{"compound": "rhombohedral AcOF", "space_group": "R-3m", "method": "r²SCAN", "unit cell volume (hexagonal axes) [Å³]": 319.7, "number of atoms in the cell": 18}
{"compound": "monoclinic AgCuSiSSe2", "space_group": "P2_1", "method": "GGA-PBEsol", "volume of the conventional unit cell (12 atoms) [Å³]": 249.3}
{"compound": "Ge", "method": "optB88-vdW", "cell volume V [Å³]": 194.5, "number of atoms in the cell": 8, "volume per atom [Å³]": 24.31}
{"compound": "Mg3Se2S", "space_group": "Pm", "method": "GGA-PBEsol", "conventional cell volume (12 atoms) [Å³]": 298.6, "volume per atom [Å³]": 24.88}